Computed values

Formula & Symmetry & Method & Result \\
\hline
In₂O₅W₂ & P2₁/c, monoclinic & r2SCAN meta-GGA & cell volume V 1055 Å³; number of formula units Z 8; volume per atom 14.65 Å³ \\
Br₂Mn₂Se & R3̄m, rhombohedral & r2SCAN+rVV10 & conventional cell volume (hexagonal axes) 355.4 Å³; number of atoms in the cell 15 \\
GePdV₆ & Pm3̄, cubic & r2SCAN meta-GGA & unit cell volume 109.8 Å³; number of formula units Z 1 \\
HfO₉Pb₃SnZr & Pm, monoclinic & DFT (PBEsol) & volume of the unit cell 211.7 Å³; number of atoms in the cell 15; volume per atom 14.11 Å³ \\
cubic Sr2Si & Fm-3m & revTPSS & cell volume 443.6 Å³; number of atoms in the cell 12; volume per atom 36.97 Å³ \\
beryllium monoxide & P6₃/m, hexagonal & r2SCAN meta-GGA & unit cell volume 97.41 Å³; number of formula units Z 6 \\
O₃RaTi & C222₁, orthorhombic & r2SCAN meta-GGA & cell volume (Z = 8) 575.2 Å³ \\
As₄GeSc₂Si₃Zr₂ & Fmm2, orthorhombic & r2SCAN meta-GGA & conventional cell volume 886.3 Å³; number of atoms in the cell 48 \\